Crystal, Functional, Result
ScS (100) grown on Mg2Sn (110), r²SCAN+rVV10, shortest distance across 2.93 Å; interface dipole -1.19 eV
TmIn3 (100) grown on PbSe (100), r²SCAN+rVV10, shortest distance across 2.76 Å; interface dipole -0.0168 eV
HfH2 (101) grown on Na2Te (111), r²SCAN+rVV10, shortest distance across 2.31 Å; interface dipole 1.48 eV
HfSi2 (021) grown on Ga2AsP (112) [zincblende (110)], r²SCAN+rVV10, shortest distance across 2.18 Å; interface dipole 0.37 eV
Cmcm ZrSi(111) on P-3m1 HfS2(0001), r²SCAN+rVV10, shortest distance across 2.66 Å; interface dipole -1.04 eV
Pm-3m TbHg(110) on Ima2 Ca2Ga2O5(010), r²SCAN+rVV10, shortest distance across 2.21 Å; interface dipole 0.08 eV
BaCu2S2 (100) grown on AsS2 (100), r²SCAN+rVV10, shortest distance across 2.18 Å
hexagonal La (0001) grown on Mg2PN3 (100), r²SCAN+rVV10, shortest distance across 2.47 Å; interface dipole 1.48 eV
Gd3BiO3 (001) grown on SiO2 (110) [I-42d], r²SCAN+rVV10, shortest distance across 1.63 Å
PrH2 (111) grown on SrY2O4 (001), r²SCAN+rVV10, shortest distance across 2.42 Å; interface dipole 1.08 eV
Sb (0001) grown on cubic GeTe (111), r²SCAN+rVV10, shortest distance across 3.08 Å; interface dipole -0.27 eV
Ni3Se2 (01-12) grown on BaAgP (10-10), r²SCAN+rVV10, shortest distance across 2.20 Å; interface dipole 1.32 eV
P63/mmc Ti2AlC(0001) on P-31m BaSb2O6(10-11), r²SCAN+rVV10, shortest distance across 1.97 Å; interface dipole 0.396 eV
C2/m Ni3Sn4(001) on Fm-3m GeTe(100), r²SCAN+rVV10, shortest distance across 2.30 Å; interface dipole 0.148 eV
"Al (110) grown on Cu2ZnSiTe4 (110), coincidence cell 3", r²SCAN+rVV10, shortest distance across 2.43 Å; interface dipole -0.387 eV
Zr5Te4 (110) grown on MgCl2 (0001), r²SCAN+rVV10, shortest distance across 3.27 Å; interface dipole 0.43 eV